Computed values

We ran r2SCAN+U+rVV10 on C6H20CoN2O12 (P-1) and found that its cell volume V is 329.6 Å³, its number of atoms in the cell is 41 and its volume per atom is 8.040 Å³.
When Ge (germanium) (I4/mmm) is calculated with DFT-PBEsol, the unit-cell volume (2 atoms) is 36.61 Å³ and the volume per atom is 18.31 Å³.
When Mg2Rh3Si (P63/mmc) is calculated with DFT (r2SCAN), the unit cell volume (12 atoms) is 181.4 Å³.
When schiavinatoite (NbBO4) is calculated with DFT (r2SCAN), the conventional cell volume is 213.1 Å³ and the number of formula units Z is 4.
We ran MACE-MPA-0 (machine-learned potential) on MgCdAs2O7 (C2) and found that its unit-cell volume (44 atoms) is 594.1 Å³.
When CuMg7(O2)8 (P-1) is calculated with DFT (r2SCAN), the conventional cell volume is 226.1 Å³ and the number of atoms in the cell is 24.
We ran r2SCAN+rVV10 on IrZn2Sb (C2/m) and found that its unit cell volume is 2744 Å³ and its number of atoms in the cell is 160.
When SnSiGe2 (R3m) is calculated with PET-OMat-S (machine-learned potential), the cell volume V (hexagonal axes) is 619.6 Å³ and the number of formula units Z is 6.